formula	symmetry	functional	result
beta-PtI2	-	r2SCAN with spin–orbit coupling	valence spin splitting 0.00 meV; valence spin splitting coefficient α 0.00 eV Å; conduction spin splitting 0.00 meV; conduction spin splitting coefficient α 0.00 eV Å
Rb4P2S6·6H2O	P21/c	r2SCAN with spin–orbit coupling	valence spin splitting 0.00 meV; valence spin splitting coefficient α 0.00 eV Å; conduction spin splitting 0.00 meV; conduction spin splitting coefficient α 0.00 eV Å
KLi2VS4	Ama2	r2SCAN with spin–orbit coupling	valence spin splitting 0.00 meV; conduction spin splitting 4 meV
Ba6Te2Se3S	C2/m	r2SCAN with spin–orbit coupling	valence spin splitting 0.00 meV; valence spin splitting coefficient α 0.00 eV Å; conduction spin splitting 0.00 meV; conduction spin splitting coefficient α 0.00 eV Å